{"formula": "SrSe₂", "sg": "No. 15", "xc": "r2SCAN+rVV10", "energy of formation [eV per atom]": -1.56}
{"formula": "K₂U₂Se₅", "sg": "No. 64", "xc": "r2SCAN+rVV10", "energy of formation [eV per atom]": -1.57}
{"formula": "SrIn₂(P₂O₇)₂", "sg": "No. 15", "xc": "r²SCAN", "energy of formation [eV per atom]": -2.48}
{"formula": "Li2Ti2NbN5", "sg": "C2/m", "case": "no spin", "xc": "r²SCAN", "energy of formation [eV per atom]": -1.42}
{"formula": "Ag(HF₂)₂", "sg": "No. 70", "xc": "r2SCAN+rVV10", "energy of formation [eV per atom]": -1.48}
{"formula": "Al₄N₂PSb", "sg": "No. 6", "xc": "LDA", "energy of formation [eV per atom]": -0.78}
{"formula": "MgRuSn₄", "sg": "No. 140", "xc": "r²SCAN", "energy of formation [eV per atom]": -0.17}
{"formula": "Sr₅(O₂)(PO₄)₃", "sg": "No. 176", "xc": "r²SCAN", "energy of formation [eV per atom]": -2.96}
{"formula": "Pb₂Nb₂O₃(SeO₃)₄", "sg": "No. 15", "xc": "r2SCAN+rVV10", "energy of formation [eV per atom]": -1.62}
{"formula": "SnGe₄Te₅", "sg": "No. 8", "xc": "PET-OMat-S (machine-learned potential)", "energy of formation [eV per atom]": -0.14}
{"formula": "Nd₂Te₄O₁₁", "sg": "No. 15", "xc": "HSE", "energy of formation [eV per atom]": -1.82}
{"formula": "La₃Ni₄P₄O₂", "sg": "No. 139", "xc": "r²SCAN", "energy of formation [eV per atom]": -1.71}
{"formula": "ZnCu7", "sg": "Fm-3m", "xc": "vdW-DF-cx", "energy of formation [eV per atom]": -0.04}
{"formula": "Sr₃Ga₂Ge₃", "sg": "No. 63", "xc": "r²SCAN", "energy of formation [eV per atom]": -0.57}
{"formula": "Mo3Si", "sg": "I-42m", "experimental value": "Mo3Si (Pm-3n): formation enthalpy -125.2 kJ/mol (single crystal, 298 K)", "xc": "r²SCAN", "energy of formation [eV per atom]": -0.23}
{"formula": "CsSiBO4", "sg": "Pna21", "xc": "r²SCAN", "energy of formation [eV per atom]": -2.72}
{"formula": "KSc₃₅As₂₈Te₁₄", "sg": "No. 147", "xc": "r²SCAN", "energy of formation [eV per atom]": -1.46}
{"formula": "MgCd4Te5", "sg": "R3m", "xc": "HSE", "energy of formation [eV per atom]": -0.69}
{"formula": "Pt₈Cu₂ZnHg", "sg": "No. 139", "xc": "vdW-DF2", "energy of formation [eV per atom]": -0.06}
{"formula": "Ni₁₂Ga₄N₃", "sg": "No. 229", "xc": "r²SCAN", "energy of formation [eV per atom]": -0.18}
{"formula": "TiVB₂", "sg": "No. 38", "xc": "RPA@r2SCAN", "energy of formation [eV per atom]": -0.84}
{"formula": "VNi₆Pd", "sg": "No. 123", "xc": "r²SCAN", "energy of formation [eV per atom]": -0.06}
{"formula": "ZnCu₂Al₃", "sg": "No. 123", "xc": "SevenNet-0 (machine-learned potential)", "remark": "doubtful: it relaxed to a cell whose proportions differ from the given one's by over 8%", "energy of formation [eV per atom]": -0.09}
{"formula": "Ag₆NiF₁₂", "sg": "No. 148", "xc": "r2SCAN+U", "energy of formation [eV per atom]": -1.45}